DFT results

Task: estimate the HSE06 result for La6Sb2TeSe3 in C2/m, No. 12.
Answer: theoretical band gap E_g 0.00 eV

Q: What does r²SCAN give for Hf4TcZn3 in P4/mmm, No. 123?
A: The formation energy from the elements is -0.37 eV atom⁻¹.